DFT results

r2SCAN+rVV10 gives CuSnSbSe₃ (P2₁/m) a field gradient Vzz (Sb) of -2.38 ×10²¹ V/m², a field gradient's asymmetry (Sb) of 0.78, a quadrupole coupling size (Sb) of 31.2 MHz and a highest NQR line (Sb) of 8.56 MHz.